DFT results

- cubic Zn₄B₆O₁₂Te in I4̄3m, CB electrons: HSE06 with spin–orbit coupling Seebeck coefficient at 600 K (doping 1e+18 per cm³) -478 μV/K, Seebeck coefficient at 600 K (doping 1e+19 per cm³) -283 μV/K, Seebeck coefficient at 600 K (doping 1e+20 per cm³) -114 μV/K
- orthorhombic intermetallic BaSrMgBi₂ in Cmc2₁, positive charge carriers (holes): HSE06 with spin–orbit coupling Seebeck coefficient at 600 K (doping 1e+18 per cm³) 217 μV/K, Seebeck coefficient at 600 K (doping 1e+19 per cm³) 246 μV/K, Seebeck coefficient at 600 K (doping 1e+20 per cm³) 116 μV/K
- monoclinic SrMg₂Ga₂N₄ (strontium magnesium gallium nitride) in Cm, CB electrons: HSE06 with spin–orbit coupling Seebeck coefficient at 600 K (doping 1e+18 per cm³) -395 μV/K, Seebeck coefficient at 600 K (doping 1e+19 per cm³) -206 μV/K, Seebeck coefficient at 600 K (doping 1e+20 per cm³) -67 μV/K
- orthorhombic GeSeS in Pmm2, CB electrons: r²SCAN with spin–orbit coupling (remark: The undoped crystal's own electrons and holes change the coefficient by 10 μV/K or more up to 10¹⁹ per cm³ at 600 K and up to 10¹⁹ at 900 K, and the second set's often at heavier doping and lower temperature too. Those values hang on the gap, and on giving electrons and holes the same relaxation time. r2SCAN usually makes a gap too narrow. HSE06 gives these bands a gap of 0.92 eV) Seebeck coefficient at 600 K (doping 1e+18 per cm³) -158 μV/K, Seebeck coefficient at 600 K (doping 1e+19 per cm³) -266 μV/K, Seebeck coefficient at 600 K (doping 1e+20 per cm³) -154 μV/K, Seebeck coefficient at 600 K (doping 1e+21 per cm³) -62 μV/K
- trigonal Ca₁₀P₆O₂₄Se in P3̄, CB electrons: r²SCAN with spin–orbit coupling Seebeck coefficient at 600 K (doping 1e+18 per cm³) -589 μV/K, Seebeck coefficient at 600 K (doping 1e+19 per cm³) -392 μV/K, Seebeck coefficient at 600 K (doping 1e+20 per cm³) -206 μV/K, Seebeck coefficient at 600 K (doping 1e+21 per cm³) -56 μV/K
- orthorhombic ZnB₄O₇ in Cmcm, positive charge carriers (holes): HSE06 with spin–orbit coupling Seebeck coefficient at 600 K (doping 1e+18 per cm³) 691 μV/K, Seebeck coefficient at 600 K (doping 1e+19 per cm³) 493 μV/K, Seebeck coefficient at 600 K (doping 1e+20 per cm³) 298 μV/K, Seebeck coefficient at 600 K (doping 1e+21 per cm³) 122 μV/K
- rhombohedral Zn₃Al₂S₆ (zinc aluminum sulfide) in R3, positive charge carriers (holes): HSE06 with spin–orbit coupling Seebeck coefficient at 600 K (doping 1e+18 per cm³) 686 μV/K, Seebeck coefficient at 600 K (doping 1e+19 per cm³) 488 μV/K, Seebeck coefficient at 600 K (doping 1e+20 per cm³) 291 μV/K, Seebeck coefficient at 600 K (doping 1e+21 per cm³) 111 μV/K
- keatite SiO₂, positive charge carriers (holes): HSE06 with spin–orbit coupling (remark: The holes are so heavy that they may hop rather than move in bands, which the calculation assumes) Seebeck coefficient at 600 K (doping 1e+18 per cm³) 812 μV/K, Seebeck coefficient at 600 K (doping 1e+19 per cm³) 614 μV/K, Seebeck coefficient at 600 K (doping 1e+20 per cm³) 416 μV/K, Seebeck coefficient at 600 K (doping 1e+21 per cm³) 216 μV/K
- ScCuGe in P-62m, electrons: r²SCAN with spin–orbit coupling (remark: The undoped crystal's own electrons and holes change the coefficient by 10 μV/K or more up to 10²¹ per cm³ at 300 K, up to 10²¹ at 600 K and up to 10²¹ at 900 K, and the second set's often at heavier doping and lower temperature too. Those values hang on the overlap, and on giving electrons and holes the same relaxation time. r2SCAN can close a real gap. HSE06 gives these bands no gap) Seebeck coefficient at 600 K (doping 1e+18 per cm³) -15 μV/K, Seebeck coefficient at 600 K (doping 1e+19 per cm³) -15 μV/K, Seebeck coefficient at 600 K (doping 1e+20 per cm³) -15 μV/K, Seebeck coefficient at 600 K (doping 1e+21 per cm³) -13 μV/K
- rhombohedral Sr₂Zr₇O₁₆ (strontium zirconium oxide) in R3̄, CB electrons: r²SCAN with spin–orbit coupling Seebeck coefficient at 600 K (doping 1e+18 per cm³) -810 μV/K, Seebeck coefficient at 600 K (doping 1e+19 per cm³) -612 μV/K, Seebeck coefficient at 600 K (doping 1e+20 per cm³) -413 μV/K, Seebeck coefficient at 600 K (doping 1e+21 per cm³) -217 μV/K
- half-Heusler SnIrNb, positive charge carriers (holes): r²SCAN with spin–orbit coupling (remark: The undoped crystal's own electrons and holes change the coefficient by 10 μV/K or more up to 10¹⁸ per cm³ at 600 K and up to 10¹⁹ at 900 K, and the second set's often at heavier doping and lower temperature too. Those values, of which some even have their sign reversed, hang on the gap, and on giving electrons and holes the same relaxation time. HSE06 gives these bands a gap of 1.24 eV) Seebeck coefficient at 600 K (doping 1e+18 per cm³) 746 μV/K, Seebeck coefficient at 600 K (doping 1e+19 per cm³) 559 μV/K, Seebeck coefficient at 600 K (doping 1e+20 per cm³) 363 μV/K, Seebeck coefficient at 600 K (doping 1e+21 per cm³) 188 μV/K
- monoclinic YSeO₄F in C2/m, positive charge carriers (holes): HSE06 with spin–orbit coupling (remark: The holes are so heavy that they may hop rather than move in bands, which the calculation assumes) Seebeck coefficient at 600 K (doping 1e+18 per cm³) 828 μV/K, Seebeck coefficient at 600 K (doping 1e+19 per cm³) 630 μV/K, Seebeck coefficient at 600 K (doping 1e+20 per cm³) 431 μV/K, Seebeck coefficient at 600 K (doping 1e+21 per cm³) 231 μV/K
- monoclinic Ag₂CdSnS₄ (silver cadmium tin sulfide) in Pc, CB electrons: HSE06 with spin–orbit coupling Seebeck coefficient at 600 K (doping 1e+18 per cm³) -363 μV/K, Seebeck coefficient at 600 K (doping 1e+19 per cm³) -179 μV/K, Seebeck coefficient at 600 K (doping 1e+20 per cm³) -57 μV/K
- orthorhombic AlVO₄ (aluminum vanadium oxide) in Cmcm, positive charge carriers (holes): HSE06 with spin–orbit coupling Seebeck coefficient at 600 K (doping 1e+18 per cm³) 693 μV/K, Seebeck coefficient at 600 K (doping 1e+19 per cm³) 495 μV/K, Seebeck coefficient at 600 K (doping 1e+20 per cm³) 302 μV/K, Seebeck coefficient at 600 K (doping 1e+21 per cm³) 138 μV/K
- cubic PbCsF₃, positive charge carriers (holes): r²SCAN with spin–orbit coupling Seebeck coefficient at 600 K (doping 1e+18 per cm³) 449 μV/K, Seebeck coefficient at 600 K (doping 1e+19 per cm³) 256 μV/K, Seebeck coefficient at 600 K (doping 1e+20 per cm³) 97 μV/K
- tetragonal Zr₂La₂O₅S₂ in I4/mmm, CB electrons: r²SCAN with spin–orbit coupling Seebeck coefficient at 600 K (doping 1e+18 per cm³) -554 μV/K, Seebeck coefficient at 600 K (doping 1e+19 per cm³) -356 μV/K, Seebeck coefficient at 600 K (doping 1e+20 per cm³) -162 μV/K, Seebeck coefficient at 600 K (doping 1e+21 per cm³) -66 μV/K
- triclinic C₆H₃CsN₂O₆ in P1̄, positive charge carriers (holes): r²SCAN with spin–orbit coupling (remark: The holes are so heavy that they may hop rather than move in bands, which the calculation assumes) Seebeck coefficient at 600 K (doping 1e+18 per cm³) 728 μV/K, Seebeck coefficient at 600 K (doping 1e+19 per cm³) 529 μV/K, Seebeck coefficient at 600 K (doping 1e+20 per cm³) 330 μV/K, Seebeck coefficient at 600 K (doping 1e+21 per cm³) 126 μV/K
- ilmenite-type LiAsO₃ in R3̄, CB electrons: r²SCAN with spin–orbit coupling Seebeck coefficient at 600 K (doping 1e+18 per cm³) -511 μV/K, Seebeck coefficient at 600 K (doping 1e+19 per cm³) -315 μV/K, Seebeck coefficient at 600 K (doping 1e+20 per cm³) -138 μV/K
- tetragonal AgBaTeF in P4/nmm, positive charge carriers (holes): HSE06 with spin–orbit coupling Seebeck coefficient at 600 K (doping 1e+18 per cm³) 554 μV/K, Seebeck coefficient at 600 K (doping 1e+19 per cm³) 356 μV/K, Seebeck coefficient at 600 K (doping 1e+20 per cm³) 165 μV/K, Seebeck coefficient at 600 K (doping 1e+21 per cm³) 57 μV/K
- K6Si2O7 in P21/c, holes: r²SCAN with spin–orbit coupling (remark: The holes are so heavy that they may hop rather than move in bands, which the calculation assumes) Seebeck coefficient at 600 K (doping 1e+18 per cm³) 800 μV/K, Seebeck coefficient at 600 K (doping 1e+19 per cm³) 601 μV/K, Seebeck coefficient at 600 K (doping 1e+20 per cm³) 403 μV/K, Seebeck coefficient at 600 K (doping 1e+21 per cm³) 202 μV/K
- cubic intermetallic Li₂ZnSn in Fm3̄m, positive charge carriers (holes): r²SCAN with spin–orbit coupling (remark: The undoped crystal's own electrons and holes change the coefficient by 10 μV/K or more up to 10²¹ per cm³ at 300 K, up to 10²¹ at 600 K and up to 10²¹ at 900 K, and the second set's often at heavier doping and lower temperature too. Those values hang on the overlap, and on giving electrons and holes the same relaxation time. r2SCAN can close a real gap. HSE06 gives these bands no gap) Seebeck coefficient at 600 K (doping 1e+18 per cm³) 5 μV/K, Seebeck coefficient at 600 K (doping 1e+19 per cm³) 5 μV/K, Seebeck coefficient at 600 K (doping 1e+20 per cm³) 5 μV/K, Seebeck coefficient at 600 K (doping 1e+21 per cm³) 5 μV/K
- monoclinic ZnScF₅ (zinc scandium fluoride) in C2/c, positive charge carriers (holes): HSE06 with spin–orbit coupling Seebeck coefficient at 600 K (doping 1e+18 per cm³) 745 μV/K, Seebeck coefficient at 600 K (doping 1e+19 per cm³) 547 μV/K, Seebeck coefficient at 600 K (doping 1e+20 per cm³) 350 μV/K, Seebeck coefficient at 600 K (doping 1e+21 per cm³) 163 μV/K
- Tb2MgGe2 in P4/mbm, electrons: r²SCAN with spin–orbit coupling (remark: The undoped crystal's own electrons and holes change the coefficient by 10 μV/K or more up to 10²¹ per cm³ at 300 K, up to 10²¹ at 600 K and up to 10²¹ at 900 K, and the second set's often at heavier doping and lower temperature too. Those values, of which some even have their sign reversed, hang on the overlap, and on giving electrons and holes the same relaxation time. r2SCAN can close a real gap. In the DFT code and without spin-orbit coupling, HSE06 gives these bands no gap) Seebeck coefficient at 600 K (doping 1e+18 per cm³) 5 μV/K, Seebeck coefficient at 600 K (doping 1e+19 per cm³) 5 μV/K, Seebeck coefficient at 600 K (doping 1e+20 per cm³) 5 μV/K, Seebeck coefficient at 600 K (doping 1e+21 per cm³) 5 μV/K
- monoclinic La₃BiO₃ (lanthanum bismuth oxide) in C2/m, positive charge carriers (holes): r²SCAN with spin–orbit coupling (remark: The undoped crystal's own electrons and holes change the coefficient by 10 μV/K or more up to 10¹⁸ per cm³ at 600 K and up to 10¹⁹ at 900 K, and the second set's often at heavier doping and lower temperature too. Those values hang on the gap, and on giving electrons and holes the same relaxation time. r2SCAN usually makes a gap too narrow. HSE06 gives these bands a gap of 0.89 eV) Seebeck coefficient at 600 K (doping 1e+18 per cm³) 588 μV/K, Seebeck coefficient at 600 K (doping 1e+19 per cm³) 416 μV/K, Seebeck coefficient at 600 K (doping 1e+20 per cm³) 230 μV/K, Seebeck coefficient at 600 K (doping 1e+21 per cm³) 65 μV/K